optB86b-vdW gives delta-molybdenum mononitride in #186 a conventional cell volume of 160.2 Å³ and a number of atoms in the cell of 16.
DFT (PBEsol) predicts that cubic Al4AsP3 in #215 has a cell volume V (8 atoms) of 168.2 Å³.
rev-vdW-DF2 gives trigonal Zr2BBr2 in #164 a unit-cell volume (5 atoms) of 104.8 Å³.
DFT (PBEsol) predicts that rhombohedral LuRhH6 in #166 has a cell volume (hexagonal axes) of 181.9 Å³ and a number of formula units Z of 3.
r2SCAN meta-GGA predicts that tetragonal AgAlSnSe4 in #82 has a unit cell volume (14 atoms) of 384.6 Å³ and a volume per atom of 27.47 Å³.
DFT (PBEsol) predicts that tetragonal BeCu2SiS4 in #121 has a cell volume V (Z = 2) of 260.3 Å³.
r2SCAN meta-GGA gives monoclinic K3Tl2CaO6 in #12 a unit cell volume (Z = 2) of 379.4 Å³.
PET-OMat-S (machine-learned potential) predicts that cubic ZnFe2Se4 in #227 (remark: not the ground state) has a volume of the conventional unit cell of 1073 Å³ and a number of atoms in the cell of 56.
r2SCAN+rVV10 predicts that tetragonal Ta2Ru3Al in #123 has a cell volume V (6 atoms) of 88.81 Å³.
r2SCAN+U gives monoclinic KMnSi2O6 in #15 a cell volume of 453.6 Å³ and a number of atoms in the cell of 40.
r2SCAN meta-GGA predicts that monoclinic In3TiCu2O6 in #12 has a cell volume (Z = 4) of 676.1 Å³.
r2SCAN meta-GGA predicts that monoclinic Rb4ZnCdPbSn in #8 has a volume of the conventional unit cell of 661.2 Å³ and a number of formula units Z of 2.
LAK predicts that palladium has a volume of the unit cell (4 atoms) of 65.20 Å³.
r2SCAN meta-GGA gives orthorhombic SrLaAl2O5F in #63 a conventional cell volume (Z = 4) of 440.4 Å³ and a volume per atom of 11.01 Å³.
r2SCAN meta-GGA predicts that tetragonal Pb2RuO6 in #136 has a cell volume (Z = 2) of 234.2 Å³.
optB88-vdW predicts that ReWSe3Te in P3m1 has a unit cell volume (Z = 1) of 133.7 Å³.
r2SCAN meta-GGA predicts that monoclinic InSnF5 in #13 has a cell volume V (14 atoms) of 216.3 Å³ and a volume per atom of 15.45 Å³.
PBE+D3(BJ) predicts that rhombohedral ScSbSe3 in #160 has a conventional cell volume (hexagonal axes) of 370.5 Å³ and a number of atoms in the cell of 15.
GFN1-xTB (tight binding) predicts that Ga4NP3 in P3m1 has a unit cell volume (8 atoms) of 162.7 Å³ and a volume per atom of 20.33 Å³.
DFT (PBEsol) predicts that tetragonal SrPd2Si2 in #139 has a volume of the conventional unit cell (10 atoms) of 181.1 Å³.
optB88-vdW gives NaPb in P4/mmm (remark: doubtful: it relaxed to a cell whose proportions differ from the given one's by over 8%) a unit cell volume of 59.07 Å³ and a number of formula units Z of 1.
r2SCAN+rVV10 predicts that cubic RbAgPdF6 in #216 has a unit-cell volume (Z = 4) of 595.8 Å³.
optB86b-vdW predicts that trigonal Ca2In2S5 in #164 has a conventional cell volume (9 atoms) of 225.1 Å³ and a volume per atom of 25.01 Å³.
r2SCAN meta-GGA predicts that SO2 in Aea2 has a cell volume of 220.6 Å³ and a number of atoms in the cell of 12.